r2SCAN gives trigonal GaMg9O8 (P-3m1) a smallest principal value of ħω_p of 0.00 eV, a plasma frequency anisotropy ω_p,mid/ω_p,max along the principal axes of 1, a solar absorption efficiency of a flat surface of 58 %, a Q_LSP (−ε′/ε″) at 555 nm of 0.00 and a reflectivity at 555 nm of 35 %.
r2SCAN predicts that orthorhombic Ta6HfO12 (Imm2) (wavelength: 555, thickness: 200) has a smallest principal value of ħω_p of 1.35 eV, a plasma frequency anisotropy ω_p,mid/ω_p,max along the principal axes of 0.85, a reflectivity at 555 nm of 23 %, a Q_LSP (−ε′/ε″) at 555 nm of 0.00, a lightness L* of 56 and an a* (CIE 1976 L*a*b*) of 1.
PBEsol gives trigonal Hf6Sr2BaN9 (P-31m) (wavelength: 633, thickness: 10) a smallest principal value of ħω_p of 4.50 eV, a plasma frequency anisotropy ω_p,mid/ω_p,max along the principal axes of 1, a width of the transparency window above the lowest plasmon of 0.00 eV, a reflectivity at 633 nm of 7 %, a Q_LSP (−ε′/ε″) at 633 nm of 0.00 and a lightness L* of 45.
r2SCAN gives monoclinic Ta5Ti3Ca6N14 (P2/m) (wavelength: 555, thickness: 200) a smallest principal value of ħω_p of 1.76 eV, a plasma frequency anisotropy ω_p,mid/ω_p,max along the principal axes of 0.99, a width of the transparency window above the lowest plasmon of 0.00 eV, a reflectivity at 555 nm of 19 %, a Q_LSP (−ε′/ε″) at 555 nm of 0.00 and a lightness L* of 50.
r2SCAN+rVV10 predicts that KBa3Bi4O12 (P-42m) has a smallest principal value of ħω_p of 3.81 eV, a plasma frequency anisotropy ω_p,mid/ω_p,max along the principal axes of 0.94, a solar absorption efficiency of a flat surface of 52 %, a daylight transmittance at a film thickness of 200 nm of 35 %, a Q_LSP (−ε′/ε″) at 555 nm of 0.00 and a reflectivity at 555 nm of 6 %.
r2SCAN gives cubic Mo2V2LaBa3O12 (Pn-3m) (wavelength: 555, thickness: 200) a smallest principal value of ħω_p of 1.06 eV, a plasma frequency anisotropy ω_p,mid/ω_p,max along the principal axes of 1, a width of the transparency window above the lowest plasmon of 0.00 eV, a reflectivity at 555 nm of 4 %, a Q_LSP (−ε′/ε″) at 555 nm of 0.00 and a lightness L* of 33.
r2SCAN+rVV10 gives cubic Al3Se4 (P-43m) a smallest principal value of ħω_p of 3.95 eV, a plasma frequency anisotropy ω_p,mid/ω_p,max along the principal axes of 1, a solar absorption efficiency of a flat surface of 51 %, a daylight transmittance at a film thickness of 10 nm of 94 %, a Q_LSP (−ε′/ε″) at 633 nm of 0.00 and a reflectivity at 633 nm of 1 %.
r2SCAN gives SrY3Te4 (I4/mmm) a smallest principal value of ħω_p of 2.92 eV, a plasma frequency anisotropy ω_p,mid/ω_p,max along the principal axes of 1, a solar absorption efficiency of a flat surface of 50 %, a daylight transmittance at a film thickness of 200 nm of 10 %, a Q_LSP (−ε′/ε″) at 555 nm of 0.00 and a reflectivity at 555 nm of 6 %.
r2SCAN predicts that orthorhombic HfSc2N3 (Immm) has a smallest principal value of ħω_p of 5.66 eV, a plasma frequency anisotropy ω_p,mid/ω_p,max along the principal axes of 0.98, a solar absorption efficiency of a flat surface of 37 %, a daylight transmittance at a film thickness of 10 nm of 95 %, a Q_LSP (−ε′/ε″) at 633 nm of 2.71 and a reflectivity at 633 nm of 71 %.
r2SCAN predicts that tetragonal IrZrCa2Sr3 (P4/nmm) (wavelength: 633, thickness: 10) has a smallest principal value of ħω_p of 1.06 eV, a plasma frequency anisotropy ω_p,mid/ω_p,max along the principal axes of 1, a reflectivity at 633 nm of 55 %, a Q_LSP (−ε′/ε″) at 633 nm of 0.63, a lightness L* of 76 and an a* (CIE 1976 L*a*b*) of -1.